According to SevenNet-0 (machine-learned potential), Ni7Sb (space group P-6m2, No. 187) has a conventional cell volume of 94.29 Å³ and a number of formula units Z of 1.

At the r²SCAN+U level, LiTlNpBr5 (space group C2/c) shows a conventional cell volume of 1147 Å³, a number of formula units Z of 4 and a volume per atom of 35.85 Å³.

According to PBEsol, Li2ZnGe (space group F-43m) has a conventional cell volume (Z = 4) of 224.1 Å³.

According to r²SCAN+rVV10, Y2ZnAs2Se (space group I4/mmm, No. 139) has a conventional cell volume (Z = 2) of 277.0 Å³.

According to r²SCAN+rVV10, wilkmanite (Ni3Se4) (space group C2/m) has a conventional cell volume of 233.5 Å³ and a number of formula units Z of 2.

According to mBEEF, VPd3Se4 (space group P-43m, No. 215) has a conventional cell volume (8 atoms) of 196.7 Å³.

According to HSE06, Hf2BAs (space group Cmcm, No. 63) has a conventional cell volume of 259.6 Å³ and a number of atoms in the cell of 16.

According to r2SCAN, Cu4In3Sn3Bi2 (space group Cm, No. 8) has a conventional cell volume (24 atoms) of 544.0 Å³ and a volume per atom of 22.67 Å³.

According to r²SCAN+rVV10, Ta2VFeCo2 (space group C2/m, No. 12) has a conventional cell volume (Z = 2) of 154.0 Å³.

At the PBEsol level, LaScPtSi2 (space group I-4m2, No. 119) shows a conventional cell volume of 192.0 Å³, a number of formula units Z of 2 and a volume per atom of 19.20 Å³.

According to r²SCAN+U+rVV10, YCrI6 (space group C2, No. 5) has a conventional cell volume of 617.3 Å³ and a number of atoms in the cell of 16.

According to vdW-DF3-opt2, Cu2O (space group Pn-3m) has a conventional cell volume (6 atoms) of 77.13 Å³.

According to r²SCAN+U, NaNpO(PO4) (space group C2/c, No. 15) has a conventional cell volume (Z = 4) of 463.4 Å³.

At the PBE level, Tm2Ag5In (space group R-3m, No. 166) shows a conventional cell volume (hexagonal axes) of 493.9 Å³ and a number of atoms in the cell of 24.

At the PET-MAD-S 1.6+D3(BJ) (machine-learned potential) level, As3PTe6 (space group Cm, No. 8) shows a conventional cell volume (20 atoms) of 575.5 Å³.

According to PET-OMAD-S (machine-learned potential), Rb4Mg2IClBr6 (space group C2/m, No. 12) has a conventional cell volume of 958.6 Å³ and a number of formula units Z of 2.

According to PET-MAD-S 1.6+D3(BJ) (machine-learned potential), C14H30Cl2N4O8 (space group P1) (remark: doubtful: the cell isn't fully relaxed) has a conventional cell volume of 478.1 Å³, a number of atoms in the cell of 58 and a volume per atom of 8.243 Å³.

According to r2SCAN, Ir4CuAl5 (space group P4/mmm, No. 123) has a conventional cell volume of 133.1 Å³ and a number of atoms in the cell of 10.

At the r2SCAN level, RbAu5 (space group P6/mmm, No. 191) shows a conventional cell volume (Z = 1) of 131.8 Å³.

At the optPBE-vdW level, BaLuAuTe3 (space group Cmcm, No. 63) shows a conventional cell volume (24 atoms) of 771.3 Å³.

At the r²SCAN+U level, Cr3MoO8 (space group C2/m, No. 12) shows a conventional cell volume of 243.4 Å³ and a number of atoms in the cell of 24.

At the PBEsol level, Ca2RuIrO6 (space group C2/m, No. 12) (remark: doubtful) shows a conventional cell volume (Z = 2) of 220.4 Å³.

According to r2SCAN, CeCoAl4 (space group Pmma, No. 51) has a conventional cell volume of 210.1 Å³ and a number of formula units Z of 2.

According to r²SCAN+U, Sr4Fe4O11 (space group Cmmm, No. 65) has a conventional cell volume (Z = 2) of 469.3 Å³.

At the PBE level, Sc2Hf5O13 (space group P1, No. 1) shows a conventional cell volume of 231.0 Å³, a number of formula units Z of 1 and a volume per atom of 11.55 Å³.

According to PET-OMat-S (machine-learned potential), MnWP2 (space group P63/mmc, No. 194) has a conventional cell volume of 109.1 Å³ and a number of formula units Z of 2.

At the MS0 level, CaTaNO2 (space group P4mm) shows a conventional cell volume of 67.93 Å³ and a number of atoms in the cell of 5.

At the r²SCAN+rVV10 level, InPb (space group P4/nmm, No. 129) shows a conventional cell volume (4 atoms) of 112.7 Å³.

At the r2SCAN level, MgHgZn2Te4 (space group R3m) shows a conventional cell volume (hexagonal axes) of 757.1 Å³ and a number of formula units Z of 3.

At the PBEsol level, BaSrPrSbO6 (space group F-43m, No. 216) shows a conventional cell volume (Z = 4) of 615.5 Å³.

At the r2SCAN level, In4SnS4 (space group Pa-3) shows a conventional cell volume of 1972 Å³ and a number of atoms in the cell of 72.

According to r2SCAN, Y2Al3Si2 (space group C2/m) has a conventional cell volume of 266.4 Å³ and a number of atoms in the cell of 14.